LaBiO3 (Pnma), at 600 K | r2SCAN | median heat-carrier MFP 4.8 nm | median group velocity of heat-carrying phonons 1.9 km/s | median lifetime of heat-carrying phonons 3.0 ps
monoclinic Gd2SCl4 (#15), evaluated at temperature T = 300 K | r2SCAN | median heat-carrier MFP 15 nm | median group velocity of heat-carrying phonons 2.2 km/s | median lifetime of heat-carrying phonons 5.5 ps
cubic VNaCs2Cl6 (#225), evaluated at temperature T = 300 K | r²SCAN+U+rVV10 | median heat-carrier MFP 10 nm | median group velocity of heat-carrying phonons 1.8 km/s | median lifetime of heat-carrying phonons 5.5 ps
orthorhombic Li5NBr2 (#71), evaluated at temperature T = 300 K | r2SCAN | median heat-carrier MFP 20 nm | median group velocity of heat-carrying phonons 2.4 km/s | median lifetime of heat-carrying phonons 7.3 ps
beta-LaS2, evaluated at temperature T = 300 K | r2SCAN | median heat-carrier MFP 22 nm | median group velocity of heat-carrying phonons 2.6 km/s | median lifetime of heat-carrying phonons 8.7 ps
monoclinic SrFe2S4O12 (#10), evaluated at temperature T = 600 K | r²SCAN+U | median heat-carrier MFP 9.0 nm | median group velocity of heat-carrying phonons 3.0 km/s | median lifetime of heat-carrying phonons 2.8 ps
hexagonal Mo2SeS3 (#187), evaluated at temperature T = 600 K | r²SCAN+rVV10 | median heat-carrier MFP 70 nm | median group velocity of heat-carrying phonons 3.5 km/s | median lifetime of heat-carrying phonons 17 ps
monoclinic FeYBa2O5 (#14), evaluated at temperature T = 300 K | r²SCAN+U | median heat-carrier MFP 45 nm | median group velocity of heat-carrying phonons 2.5 km/s | median lifetime of heat-carrying phonons 14 ps
rhombohedral In2NiGeO6 (#146), evaluated at temperature T = 600 K | r²SCAN+U | median heat-carrier MFP 37 nm | median group velocity of heat-carrying phonons 3.3 km/s | median lifetime of heat-carrying phonons 8.8 ps
Ca3SeS2 (P-3m1), at 300 K | r2SCAN | median heat-carrier MFP 25 nm | median group velocity of heat-carrying phonons 2.7 km/s | median lifetime of heat-carrying phonons 9.8 ps
tetragonal Mn2BaP2 (#139), evaluated at temperature T = 600 K | r2SCAN | median heat-carrier MFP 10 nm | median group velocity of heat-carrying phonons 2.3 km/s | median lifetime of heat-carrying phonons 5.4 ps
triclinic VAl2MgO6 (#1), evaluated at temperature T = 300 K | r²SCAN+U | median heat-carrier MFP 47 nm | median group velocity of heat-carrying phonons 5.2 km/s | median lifetime of heat-carrying phonons 7.2 ps
CaLa4Si3O13 (P63), at 600 K | r2SCAN | median heat-carrier MFP 11 nm | median group velocity of heat-carrying phonons 2.9 km/s | median lifetime of heat-carrying phonons 3.2 ps
monoclinic FeSbSe (#14), evaluated at temperature T = 600 K | r2SCAN | median heat-carrier MFP 41 nm | median group velocity of heat-carrying phonons 3.0 km/s | median lifetime of heat-carrying phonons 13 ps
hexagonal close-packed Al, evaluated at temperature T = 300 K | r2SCAN | median heat-carrier MFP 6.6 nm | median group velocity of heat-carrying phonons 3.3 km/s | median lifetime of heat-carrying phonons 1.6 ps
cubic ZnBa2TeO6 (#225), evaluated at temperature T = 600 K | r2SCAN | median heat-carrier MFP 6.6 nm | median group velocity of heat-carrying phonons 3.1 km/s | median lifetime of heat-carrying phonons 2.3 ps
Nb3SeI3Br4 (P3m1), at 600 K | r²SCAN+rVV10 | median heat-carrier MFP 22 nm | median group velocity of heat-carrying phonons 1.9 km/s | median lifetime of heat-carrying phonons 11 ps
BiSbTe3 (P21/m), at 300 K | r²SCAN+rVV10 | median heat-carrier MFP 19 nm | median group velocity of heat-carrying phonons 1.2 km/s | median lifetime of heat-carrying phonons 15 ps
monoclinic Mo3Ba2O10 (#12), evaluated at temperature T = 300 K | r²SCAN+U | median heat-carrier MFP 8.8 nm | median group velocity of heat-carrying phonons 2.2 km/s | median lifetime of heat-carrying phonons 3.2 ps
trigonal Ga2SeS (#164), evaluated at temperature T = 300 K | r²SCAN+rVV10 | median heat-carrier MFP 98 nm | median group velocity of heat-carrying phonons 2.3 km/s | median lifetime of heat-carrying phonons 34 ps
monoclinic Ba2GeSe2S2 (#11), evaluated at temperature T = 300 K | r²SCAN+rVV10 | median heat-carrier MFP 20 nm | median group velocity of heat-carrying phonons 1.8 km/s | median lifetime of heat-carrying phonons 9.8 ps
CuGaAlO4 (P4122), at 300 K | r2SCAN | median heat-carrier MFP 120 nm | median group velocity of heat-carrying phonons 4.3 km/s | median lifetime of heat-carrying phonons 24 ps
cubic V2TiO4 (#227), evaluated at temperature T = 600 K | r²SCAN+U | median heat-carrier MFP 34 nm | median group velocity of heat-carrying phonons 3.6 km/s | median lifetime of heat-carrying phonons 8.7 ps
rhombohedral RhYSr3O6 (#167), evaluated at temperature T = 300 K | r2SCAN | median heat-carrier MFP 22 nm | median group velocity of heat-carrying phonons 3.1 km/s | median lifetime of heat-carrying phonons 6.7 ps